DFT results

Stillinger-Weber (force field) run on Cd3Zn2Te5 [Cm] finished: cell volume V = 632.2 Å³, number of formula units Z = 2
r2SCAN run on GaNiZr₄ [I422] finished: volume of the unit cell = 231.6 Å³, number of formula units Z = 2